Calculated properties

Ba3Sc2Cr2P2O5 (I4/mmm, #139); r²SCAN; volume: 17.4 A^3/atom
Mg-Zr-Zn compound MgZr6Zn5 (Immm, #71); r²SCAN; volume: 18.9 A^3/atom
Ir-Ag-Cu compound IrAgCu3 (Cm, #8), +1.2% (001) biaxial strain; HSE; volume: 13.8 A^3/atom
CaMnF4 (P4/nbm); r²SCAN+U; volume: 12.8 A^3/atom